DFT results

| Compound | Space group | Method | Result |
|---|---|---|---|
| Ba-Ca-Au-Ag compound BaCaAu2Ag2 | P-3m1 | LDA | conventional cell volume 143.5 Å³; number of formula units Z 1 |
| zirconium silicide Zr2Si | I4/mcm | r²SCAN | conventional cell volume 232.8 Å³; number of formula units Z 4 |
| C18H30CoN8O10 | P-1 | r2SCAN+rVV10 | conventional cell volume 578.2 Å³; number of atoms in the cell 67 |
| 2H-TaS2 | P63/mmc | optB86b-vdW | conventional cell volume 114.8 Å³; number of atoms in the cell 6; volume per atom 19.14 Å³ |
| BaAu2PbO4 | C2/m | PBE | conventional cell volume (16 atoms) 323.6 Å³; volume per atom 20.22 Å³ |
| Na2NiPd2Se4 | Fmmm | HSE06 | conventional cell volume 818.3 Å³; number of atoms in the cell 36 |
| Ga2Si3O9 | P-1 | r²SCAN | conventional cell volume (Z = 2) 238.8 Å³ |
| Cu-Ga-Sn compound CuGaSn | F-43m | vdW-DF3-opt1 | conventional cell volume (12 atoms) 227.8 Å³ |
| GaB2As3 | Imm2 | r²SCAN | conventional cell volume (Z = 2) 196.4 Å³ |
| AlPO4 | I-4 | PET-MAD-S 1.6 (machine-learned potential) | conventional cell volume 185.4 Å³; number of formula units Z 2 |
| Ba-Pd-Cu compound Ba12Pd5Cu | C2/m | r2SCAN+rVV10 | conventional cell volume 1630 Å³; number of formula units Z 2 |
| tantalum zirconium molybdenum phosphide TaZrMo2P4 | Amm2 | PBEsol | conventional cell volume 245.8 Å³; number of atoms in the cell 16 |